Simulation summary

Q: What does r²SCAN+rVV10 with HSE06 band edges give for a phosphorus substitutional on sulfur (PS) in HfS2 in R-3m (multiplicity 6, Wyckoff letter c, fractional position 0, 0, 0.38) (remark: further charges may be stable)?
A: The zero-phonon line (ZPL) for electron capture at q = 0 is 1.16 eV, the lattice reorganization energy λ (e⁻ capture, initial q = 0) is 0.52 eV, the average vibrational quantum for electron capture by a centre of charge 0 is 24 meV and the PL peak position for radiative electron capture by the 0 charge state is 0.64 eV.

Q: What does r²SCAN+rVV10 give for Pt2Te3 in R-3m (at 300 K)?
A: The size of cubic forces relative to harmonic forces in per cent for classical thermal motion is 18, the percent of heat-carrying phonon scattering due to four-phonon processes is 7 and the tunnelling contribution as a percentage of thermal conductivity is 1.

Task: estimate the DFT-r2SCAN result for Pt12Zn3Ga in P4/mmm.
Answer: perceptual lightness L* 85, a* (CIELAB colour) -5, CIELAB b* 2 and CIELAB chroma C* 5

Q: What does r²SCAN+rVV10 with HSE06 band edges give for a mercury vacancy (VHg) in CsLiHgTe2 in I-4m2 (remark: further charges may be stable)?
A: The number of unpaired electrons in the +2 charge state is 0.00, the number of unpaired electrons in the 0 charge state is 0.00, the number of unpaired electrons in the -1 charge state is 1 and the number of unpaired electrons in the -2 charge state is 0.00.